How well do first-principles methods describe YbAgGe (P-62m)?

### Band gap
| source | value | notes |
|---|---|---|
| lab | 0 eV | ZrNiAl type, a metal, no gap |
| DFT (PBEsol) | 0.00 eV | calculated |
| r2SCAN meta-GGA | 0.00 eV | calculated |
| HSE12 | 0.00 eV | calculated |
| HSE06 hybrid DFT | 0.00 eV | calculated |
| WC | 0.00 eV | calculated |

### C33
| source | value | notes |
|---|---|---|
| lab | 39.7 GPa | hexagonal, single crystal, 4.2 K, zero field, ultrasonic phase comparison |
| vdW-DF3-opt2 | 107 GPa | calculated |
| DFT (PBE) | 92.5 GPa | calculated |
| r2SCAN meta-GGA | 109 GPa | calculated |
| SCAN | 115 GPa | calculated |
| MACE-MPA-0 (machine-learned potential) | 80.04 GPa | calculated |
| OFR2 | 115 GPa | calculated |
| DFT-LDA | 122 GPa | calculated |
| revPBE+D3 | 108 GPa | calculated |
| AM05 | 110 GPa | calculated |
| BLYP | 72.4 GPa | calculated |
| DFT (PBEsol) | 110 GPa | calculated |
| rev-vdW-DF2 | 100 GPa | calculated |
| vdW-DF2 | 56.1 GPa | calculated |
| BEEF-vdW | 78.9 GPa | calculated |

### C11
| source | value | notes |
|---|---|---|
| lab | 61.8 GPa | ZrNiAl type, single crystal, 4.2 K, ultrasonic phase comparison |
| vdW-DF2 | 61.3 GPa | calculated |
| DFT (PBE) | 99.7 GPa | calculated |
| DFT-LDA | 134 GPa | calculated |
| MACE-MPA-0 (machine-learned potential) | 100.2 GPa | calculated |
| vdW-DF3-opt2 | 112 GPa | calculated |
| DFT (PBEsol) | 120 GPa | calculated |
| revPBE+D3 | 121 GPa | calculated |
| AM05 | 118 GPa | calculated |
| optB86b-vdW | 112 GPa | calculated |
| OFR2 | 120 GPa | calculated |
| r2SCAN meta-GGA | 113.3 GPa | calculated |
| revPBE | 90.5 GPa | calculated |
| BLYP | 76.3 GPa | calculated |
| r2SCAN+D3 | 118 GPa | calculated |